Within r²SCAN with HSE06 band edges, a missing phosphorus atom in CuAu-ordered GaAs0.5P0.5 (#115) (in the growth that favours it most) (remark: further charges may be stable) is found to have a defect formation energy at the valence band maximum (q = -3) of 7.14 eV.
Ti2CS (P63/mmc) was studied in revTPSS, where its formation enthalpy equals -1.4 eV/atom.
Within DFT (r2SCAN), the monoclinic InCa4Ge4(30-1) surface (#15) (top layer Ca, then Ge) is found to have an E_vac − EF of 3.5 eV.
Within r²SCAN with HSE06 band edges, a substitutional vanadium impurity at the copper site in orthorhombic Cu2SiSeS2 (#44) (remark: further charges may be stable) is found to have a number of singly occupied orbitals in the +2 charge state of 2 and a number of singly occupied orbitals in the +1 charge state of 3.
SrZnOS (Cmc21) was studied in DFT (r2SCAN), where its computed E_gap equals 3.1 eV.
Within hybrid DFT (HSE06), the silicon–vacancy complex (Si_Ga–v_N) in GaN is found to have a (+2/+1) charge transition level above the VBM of 2.28 eV, a (+2/+1) charge transition level below the CBM of 0.92 eV, a (+1/0) charge transition level above the VBM of 2.79 eV and a (+1/0) charge transition level below the CBM of 0.40 eV.
Na3MoO4Cl (P4/nmm) was studied in DFT (r2SCAN), where its electric field gradient Vzz at Mo equals -4.41 ×10²¹ V/m², its asymmetry parameter η of the Mo EFG tensor equals 0.00, its modulus of the molybdenum nuclear quadrupole coupling e²Qq/h equals 2.34 MHz, its max. NQR freq. (Mo) equals 0.703 MHz, its electric field gradient Vzz at O equals 1.73 ×10²¹ V/m² and its asymmetry parameter η of the O EFG tensor equals 0.68.
Within r²SCAN+rVV10 with HSE06 band edges, Li on Sr's site in SrCaMgSbAs (Cmc21) (in the growth that favours it most) is found to have a defect formation energy with EF halfway between the VBM and CBM of 1.56 eV.
A self-trapped electron in SiAsTe3 (R-3) was studied in r²SCAN+rVV10 (remark: no self-trapped carrier was found), where its trapping energy equals 0.00 eV.
tetragonal GaCu2BS4 (#82) (+4.5% uniaxial strain along [100], other dimensions held) was studied in LC-ωPBE, where its computed direct gap Eg,dir equals 7.808 eV, its elastic strain energy equals 15.05 meV atom⁻¹ and its σ_uniaxial (tensile > 0) equals 6.536 GPa.
Within DFT (r2SCAN), tetragonal Ir4MnCa2Ge3 (#115) is found to have a density of states at the Fermi energy of 0.33 per eV per atom.
orthorhombic Pt5Y (#65) was studied in DFT (r2SCAN), where its hyperbolic window width equals 0.00 eV and its mean interband ε″ (800–2500 nm) equals 47.
Within DFT (r2SCAN), BaNiGe3 (Cmcm) is found to have an unscreened plasma frequency of 4.20 eV, a vF,rms of 5.56 ×10⁵ m/s, a figure of merit ρ0λ of 17.8 ×10⁻¹⁶ Ω m², a lowest plasma frequency ωp of 3.25 eV, a largest principal plasma frequency of 4.70 eV and a ρ0λ along the best axis of 15.0 ×10⁻¹⁶ Ω m².
Within DFT (r2SCAN), orthorhombic Fe2MnGe3 (#65) is found to have a n(Ge 4p) per atom summed over filled states of 2.9 and an occupied Ge 4p band center relative to the Fermi level of -3.98 eV.
orthorhombic SnLa4GeN (#63) was studied in DFT (r2SCAN), where its formation enthalpy equals -1.0 eV/atom.
monoclinic Y4GePSe2 (#10) was studied in DFT (r2SCAN), where its V/N equals 24 A^3/atom.